DFT results

Q: What does r2SCAN give for Pd₃Te₄ (C2/m, No. 12)?
A: The free-carrier plasma frequency is 4.03 eV, the root-mean-square Fermi velocity is 5.81 ×10⁵ m/s, the resistivity–mean free path product (ρλ) is 18.9 ×10⁻¹⁶ Ω m², the min. plasma freq. is 3.65 eV, the Drude plasma energy (maximum over directions) is 4.70 eV and the ρ × λ (best axis) is 14.6 ×10⁻¹⁶ Ω m².

Task: estimate the r2SCAN result for Ba₂Cu₃Ge₅ (Ibam, No. 72).
Answer: free-carrier plasma frequency 3.46 eV, root-mean-square Fermi velocity 5.45 ×10⁵ m/s, resistivity–mean free path product (ρλ) 24.5 ×10⁻¹⁶ Ω m², min. plasma freq. 2.71 eV, Drude plasma energy (maximum over directions) 3.93 eV and ρ × λ (best axis) 18.6 ×10⁻¹⁶ Ω m²

Q: What does r2SCAN give for HfTa5Mn6 (Cmmm)?
A: The free-carrier plasma frequency is 4.70 eV, the root-mean-square Fermi velocity is 6.36 ×10⁵ m/s, the resistivity–mean free path product (ρλ) is 15.2 ×10⁻¹⁶ Ω m², the min. plasma freq. is 4.43 eV, the Drude plasma energy (maximum over directions) is 4.85 eV and the ρ × λ (best axis) is 14.6 ×10⁻¹⁶ Ω m².

Q: What does r2SCAN give for Hf₃Ir₂Si₃ (Cmcm, No. 63)?
A: The free-carrier plasma frequency is 3.41 eV, the root-mean-square Fermi velocity is 3.77 ×10⁵ m/s, the resistivity–mean free path product (ρλ) is 17.4 ×10⁻¹⁶ Ω m², the min. plasma freq. is 3.37 eV, the Drude plasma energy (maximum over directions) is 3.43 eV and the ρ × λ (best axis) is 15.8 ×10⁻¹⁶ Ω m².